Calculated properties

## Nb3Ir (Pm-3n), Nb 3d core level, reference: niobium, in space group 229
r2SCAN results
binding energy EB (EF = 0): 203.06 eV
XPS chemical shift: 0.76 eV
initial-state shift: 0.68 eV
final-state contribution to the core-level shift: 0.08 eV

## orthorhombic Ba1 S1 Se2 V1 (Amm2), XPS V 2p signal, reference: vanadium, in space group 229
r2SCAN results
binding energy EB (EF = 0): 512.15 eV
XPS chemical shift: 0.05 eV
initial-state shift: 0.72 eV
final-state contribution to the core-level shift: -0.67 eV